Calculated properties

When the zirconium cobalt arsenide ZrCo2As2 (P4/nmm, tetragonal) is calculated with MS0 (remark: another spin order may be lower), the magnetic moment is 0.67 μB/formula unit.
When the Ba-Cu-Ga compound Ba3CuGa2 (C2/c, monoclinic) is calculated with PBEsol, the magnetic moment is 0.00 μB/formula unit.
When the Fe-Co-Ga compound Fe8Co2Ga (R3m, rhombohedral) is calculated with r2SCAN, the magnetic moment is 24.99 μB/formula unit.
When CrP3O9 (P-6c2, hexagonal) is calculated with r2SCAN+U, the magnetic moment is 0.00 μB/formula unit.